DFT results

BaY4Si5O17 [P21/m], (010) surface, ending in half a plane of O over O and Y
functional: r²SCAN
surface energy: 1.33 J/m²

Ni4PtSn [P6/mmm]
functional: r²SCAN
E_f: -0.07 eV per atom

Pb2B2O5 [P1]
functional: r²SCAN
remark: signs depend on the cell's orientation
electrooptic constant r61: -0.17 pm/V
electrooptic constant r42: 0.16 pm/V
electrooptic constant r62: 0.05 pm/V
electrooptic constant r53: 0.05 pm/V
electrooptic constant r32: 0.02 pm/V
electrooptic constant r22: -0.01 pm/V

YKH4 [R-3m]
functional: HSE
computed bandgap: 1.26 eV

Fe2NbTi [P4/mmm]
functional: r²SCAN with spin–orbit coupling
magnetocrystalline anisotropy K: -0.50 MJ/m³
magnetic anisotropy energy (MAE): -0.088 meV per magnetic atom
spin magnetization: 0.30 T

Pnma Sr2Si(001) on Fm-3m RbF(100)
functional: r²SCAN+rVV10
work per unit area to separate the interface into two free surfaces: 0.391 J/m²
shortest interatomic distance across the interface: 2.47 Å
interface dipole (ID): 2.45 eV

Al6PdRu5 [Immm]
functional: r²SCAN
elastic stiffness C11: 372 GPa
elastic stiffness C12: 144 GPa
elastic stiffness C13: 123 GPa
elastic stiffness C22: 342 GPa
elastic stiffness C23: 149 GPa
elastic stiffness C33: 369 GPa

YTi4Rh5 [P4/mmm]
functional: r²SCAN
elastic shear modulus: 40.1 GPa
elastic modulus (E): 112 GPa
Poisson's ratio ν: 0.39
density: 8.35 g cm⁻³
bulk modulus under hydrostatic loading: 172 GPa
universal anisotropy factor A_U: 2.9

Ca3VN3(010) on a RuGa2(010) substrate
functional: r²SCAN+rVV10 with HSE06 band edges
ΔE_v (Ca3VN3 relative to RuGa2): -0.867 eV
ΔE_c (Ca3VN3 relative to RuGa2): 0.451 eV

MoIr3BeSi2 [Pnma]
functional: GGA-PBEsol
elastic shear modulus: 117 GPa
elastic modulus (E): 307 GPa

C15H18O4S [P-1]
functional: r²SCAN+rVV10
ΔE(VB1–VB2): 0.04 eV

C5H5CoN7O2 [P21/c]
functional: r²SCAN+rVV10
in-plane hole effective mass: 22 m_e
m*_DOS,h: 9.1 m_e
N_v at 300 K: 6.9e+20 per cm³
valence-band separation E_v1 − E_v2 within the VBM spin channel: 0.00 eV
energy offset to the valence-band maximum of the other spin channel: 0.37 eV

PtLi2Si3 [P63/mmc]
functional: r²SCAN
N_5d(E_F) of Pt in states/(eV·Pt atom): 0.012
N_3p(E_F) of Si in states/(eV·Si atom): 0.051

Sn2AlTlF8 [P-1]
functional: r²SCAN
energy above hull (E_hull): 20 meV per atom
E_coh: 4.42 eV per atom
density: 5.32 g cm⁻³
formation energy per atom including spin-orbit coupling: -2.792 eV per atom

PtBa4N [C2/m]
functional: r²SCAN+rVV10
elastic stiffness C44: 13.3 GPa
elastic stiffness C55: 3.8 GPa
elastic stiffness C66: 0.6 GPa
elastic stiffness C15: 1.6 GPa
elastic stiffness C25: -0.7 GPa
elastic stiffness C35: -5.5 GPa

ZrGaBr7 [Pc]
functional: r²SCAN+rVV10
average partial charge on gallium by Bader partitioning: 1.40 e
average partial charge on zirconium by Bader partitioning: 2.20 e
average partial charge on bromine by Bader partitioning: -0.51 e